{"formula": "Bh PtCo", "sg": "P-6m2", "xc": "GGA-PBE", "total magnetic moment [μB/formula unit]": 2.22}
{"formula": "YSc2Mg3", "sg": "P4/mmm", "xc": "r²SCAN", "total magnetic moment [μB/formula unit]": 0.30}
{"formula": "Ti3MoAs4", "sg": "P-3m1", "xc": "r²SCAN", "total magnetic moment [μB/formula unit]": 0.00}
{"formula": "H2Si2O3", "sg": "Fdd2", "xc": "r²SCAN", "total magnetic moment [μB/formula unit]": 0.00}
{"formula": "IrUO6", "sg": "R-3", "xc": "r²SCAN", "total magnetic moment [μB/formula unit]": 0.00}
{"formula": "γ-TaON", "xc": "r²SCAN", "total magnetic moment [μB/formula unit]": 0.00}
{"formula": "YZr9O20", "sg": "P1", "xc": "r²SCAN", "remark": "the magnetic order is undecided", "total magnetic moment [μB/formula unit]": 1.00}
{"formula": "HoCoSn", "sg": "Pnma", "xc": "r²SCAN", "remark": "4f moments left out", "total magnetic moment [μB/formula unit]": 0.00}
{"formula": "Pd8Se", "sg": "I4/mmm", "xc": "r2SCAN+rVV10", "total magnetic moment [μB/formula unit]": 0.00}
{"formula": "Fe7Co2", "sg": "P-3m1", "xc": "DFT-LDA", "total magnetic moment [μB/formula unit]": 19.96}
{"formula": "NaBi2FeO6", "sg": "P21", "xc": "r2SCAN+U", "total magnetic moment [μB/formula unit]": 0.00}
{"formula": "Co7Ce3P5", "sg": "I-4m2", "xc": "GGA-PBE", "total magnetic moment [μB/formula unit]": 5.39}
{"formula": "In7AgY8O24", "sg": "P-1", "xc": "r2SCANh", "total magnetic moment [μB/formula unit]": 0.00}
{"formula": "In4LiAs3", "sg": "R-3m", "xc": "r2SCAN+rVV10", "total magnetic moment [μB/formula unit]": 0.00}
{"formula": "Ca3Si4", "sg": "Immm", "xc": "r²SCAN", "total magnetic moment [μB/formula unit]": 0.00}
{"formula": "TaMnIrRh", "sg": "I-4m2", "xc": "PBEsol+SOC", "total magnetic moment [μB/formula unit]": 0.00}